{"formula": "LaMnFeO5", "sg": "No. 55", "xc": "HSE06", "largest unsigned sphere-projected magnetic moment among iron sites [Bohr magnetons]": 3.92, "largest unsigned sphere-projected magnetic moment among manganese sites [Bohr magnetons]": 2.59, "largest unsigned sphere-projected magnetic moment among oxygen sites [Bohr magnetons]": 0.24}
{"formula": "15R-SiC", "sg": "R3m", "case": "electrons", "xc": "r2SCAN + SOC", "Seebeck coefficient (1e+18 cm⁻³ doping, 300 K) [μV/K]": -467, "Seebeck coefficient (1e+19 cm⁻³ doping, 300 K) [μV/K]": -273, "Seebeck coefficient (1e+20 cm⁻³ doping, 300 K) [μV/K]": -106, "Seebeck coefficient (1e+21 cm⁻³ doping, 300 K) [μV/K]": -25}
{"formula": "C18H30Cl2O2P2PtS2", "sg": "No. 2", "xc": "r2SCAN+rVV10", "mean atoms-in-molecules (AIM) charge on Cl [e]": -0.52}
{"formula": "uranium dodecaboride", "sg": "No. 225", "xc": "r2SCAN", "maximum atomic magnetic moment μ_max [Bohr magnetons]": 0.92, "net magnetization [T]": 0.00, "abs((N_↑ − N_↓)/(N_↑ + N_↓)) at E_F [%]": 0.00, "energy of the lowest non-ferromagnetic order relative to the ferromagnetic state [meV per magnetic atom]": -18}
{"formula": "Li2Cu(AsO4)(CO3)", "sg": "P21/m", "xc": "r2SCAN", "Cu NQCC (absolute value) [MHz]": 102, "highest Cu NQR frequency [MHz]": 52.1, "principal component of the electric field gradient at the carbon site [×10²¹ V/m²]": 2.96, "EFG asymmetry (C)": 0.66, "principal component of the electric field gradient at the arsenic site [×10²¹ V/m²]": -4.83, "EFG asymmetry (As)": 0.14}
{"formula": "ordered Zr0.75Ti0.25N", "sg": "No. 166", "xc": "r2SCAN", "shear modulus μ [GPa]": 164, "E [GPa]": 408}
{"formula": "LaInSeS", "sg": "No. 6", "case": "lattice parameters set to LaAlSeS values", "xc": "LC-ωPBE+SOC", "calculated smallest direct gap [eV]": 5.621}
{"formula": "PdPt6Cu5", "sg": "P2/m", "xc": "r2SCAN", "volume per atom [Å^3/atom]": 13.8}
{"formula": "Nb2VGe2", "sg": "No. 127", "xc": "r2SCAN", "mean atoms-in-molecules (AIM) charge on Nb [e]": 0.84, "mean atoms-in-molecules (AIM) charge on V [e]": 0.73, "mean atoms-in-molecules (AIM) charge on Ge [e]": -1.20}
{"formula": "Sc6Ru5Ga", "sg": "No. 71", "xc": "r2SCAN", "remark": "metallic, and in good metals electrons carry most of the heat", "Pugh's ratio B/G": 2.16, "longitudinal elastic wave velocity (v_l) [km s⁻¹]": 5.68, "transverse elastic wave velocity v_t [km s⁻¹]": 3.04, "Debye velocity [km s⁻¹]": 3.39, "θ_Debye [K]": 396, "minimum lattice thermal conductivity κ_min [W/m·K]": 1.0}
{"formula": "BiGaF6", "sg": "No. 148", "xc": "HSE06", "lowest zone-centre optic mode frequency (negative when imaginary) [cm-1]": 73.76}
{"formula": "SrIn4", "sg": "No. 12", "xc": "r2SCAN", "unscreened free-electron (Drude) plasma energy [eV]": 3.89, "smallest principal value of unscreened ħω_p [eV]": 2.76, "ħω of the lowest plasmon [eV]": 11.06, "Q_LSP (−ε′/ε″) at 633 nm": 0.20, "solar-weighted absorptance of an optically thick sample [%]": 33, "light transmittance τ_v of a 10 nm layer [%]": 16}
{"formula": "TlCd2MnBr8", "sg": "No. 2", "xc": "r2SCAN+U+rVV10", "electron effective mass m_n* (density of states) [m0]": 3.3, "CB effective density of states at 300 K [cm⁻³]": 1.5e+20, "energy distance to the next-lowest conduction band with the same spin orientation [eV]": 2.89, "separation between the spin-up and spin-down conduction band minima [eV]": 2.59, "hole effective mass m_p* [m0]": 2.1, "DOS effective mass m*_DOS (holes) [m0]": 2.8}
{"formula": "Zr2Rh2Au", "sg": "No. 127", "xc": "r2SCAN", "absorptive part of the interband relative permittivity at 3 eV": 18, "absorptive part of the interband relative permittivity at 5 eV": 12}
{"formula": "LiHgPu2O8", "sg": "Cmmm", "xc": "r2SCAN", "effective valence band density of states (300 K) [cm⁻³]": 1.3e+20, "valence-band separation E_v1 − E_v2 within the VBM spin channel [eV]": 0.46, "absolute VBM↑–VBM↓ separation [eV]": 0.56}
{"formula": "SrPt2GaSi", "sg": "No. 129", "xc": "r2SCAN", "4d-projected local density of states at the Fermi level per eV per strontium atom": 0.53, "5d-projected local density of states at the Fermi level per eV per platinum atom": 0.40, "4s-projected local density of states at the Fermi level per eV per gallium atom": 0.074, "4p-projected local density of states at the Fermi level per eV per gallium atom": 0.54, "3p-projected local density of states at the Fermi level per eV per silicon atom": 0.49}
{"formula": "TmCuIn2", "sg": "No. 139", "xc": "r2SCAN", "shear modulus μ [GPa]": 45, "E [GPa]": 113}
{"formula": "Li3Mg2SbS6", "sg": "C2/m", "xc": "HSE06", "calculated min. direct gap [eV]": 1.99, "calculated E_gap with SO coupling [eV]": 1.86, "calculated direct gap E_g,dir with spin-orbit coupling included [eV]": 1.99}
{"formula": "Li2ZrSe2S", "sg": "Immm", "xc": "r2SCAN shifted to the HSE06 gap", "calculated absorption onset energy minus bandgap [eV]": 0.43, "direct optical absorption onset E_onset at 10 μm⁻¹ [eV]": 1.99, "coefficient of direct absorption for 589 nm light [per μm]": 13, "η_max of an ideal 0.5 μm thick solar cell (direct transitions only) [%]": 19.5}
{"formula": "La3Ga2Ge3", "sg": "Cmcm", "xc": "r2SCAN", "per-atom electron population of the occupied Ga(4p) states": 1.9, "Ga 4p-band center vs. E_F (occupied states) [eV]": -2.68, "per-atom electron population of the occupied Ge(4s) states": 1.3, "Ge 4s-band center vs. E_F (occupied states) [eV]": -8.24, "per-atom electron population of the occupied Ge(4p) states": 2.7, "Ge 4p-band center vs. E_F (occupied states) [eV]": -2.61}
{"formula": "ordered BaZn2AlSi0.5Ge0.5", "sg": "No. 38", "case": "-2.25% axial strain in the [001] direction", "xc": "PBEsol", "lowest zone-centre optic mode frequency (negative when imaginary) [cm-1]": 50.24}
{"formula": "C4H12I4N2", "sg": "No. 2", "xc": "TASK", "remark": "doubtful", "average electron effective mass [m0]": 2.09}
{"formula": "KNaZn3O4", "sg": "No. 8", "xc": "MACE-MPA-0 (machine-learned potential)", "lowest zone-centre optic mode frequency (negative when imaginary) [cm-1]": 86.17}
{"formula": "C12H16CdN2O8", "sg": "C2/m", "xc": "r2SCAN+rVV10", "electron eff. mass (3° off the (100) normal) [m0]": 2.4, "electron effective mass along the b axis [m0]": 2.9, "electron effective mass at 3° from the c axis [m0]": 3.6}
{"formula": "NiSnTeO6", "sg": "P-31c", "xc": "r2SCAN+U and HSE06", "highest infrared-active longitudinal optical mode frequency [cm-1]": 770}
{"formula": "crystalline Pd3Re–a-Al2O3 interface, with 2 interfacial O atoms per nm²", "xc": "r2SCAN", "remark": "a learned potential made the glass; this method failed its lab check", "effective work function (EWF) [eV]": 5.280}
{"formula": "LiPaAsO", "sg": "No. 129", "xc": "r2SCAN", "reflectance at a wavelength of 450 nm [%]": 37, "reflectance at a wavelength of 550 nm [%]": 33, "reflectance at a wavelength of 633 nm [%]": 28, "reflectance at a wavelength of 650 nm [%]": 27}
{"formula": "LuAsO3", "sg": "R3m", "xc": "r2SCAN", "Hill-averaged shear modulus G_H [GPa]": 25.62, "E_VRH [GPa]": 69.68, "VRH Poisson's ratio": 0.360, "longitudinal wave velocity of the polycrystalline aggregate [km s⁻¹]": 4.412, "transverse elastic wave velocity in the polycrystal [km s⁻¹]": 2.065, "Debye characteristic temperature from elastic data [K]": 272.1}
{"formula": "LaMg2Ga2", "sg": "No. 123", "xc": "r2SCAN", "Mg NQCC (absolute value) [MHz]": 4.71, "highest Mg NQR frequency [MHz]": 1.40, "principal component of the electric field gradient at the gallium site [×10²¹ V/m²]": 2.33, "EFG asymmetry (Ga)": 0.00, "Ga NQCC (absolute value) [MHz]": 9.64, "highest Ga NQR frequency [MHz]": 4.82}
{"formula": "defect chalcopyrite mercury gallium selenide", "case": "(100) slab", "xc": "r2SCAN+rVV10", "surface energy σ [J m-2]": 0.55}
{"formula": "Ba2Sb2O2Te3", "sg": "C2/m", "xc": "PBEsol", "Debye characteristic temperature from elastic data [K]": 199.8}
{"formula": "Sr2Mg3Ga2", "sg": "C2/m", "xc": "r2SCAN", "remark": "metallic, and in good metals electrons carry most of the heat", "Pugh's ratio B/G": 1.74, "longitudinal elastic wave velocity (v_l) [km s⁻¹]": 4.21, "transverse elastic wave velocity v_t [km s⁻¹]": 2.40, "Debye velocity [km s⁻¹]": 2.67, "θ_Debye [K]": 264, "minimum lattice thermal conductivity κ_min [W/m·K]": 0.55}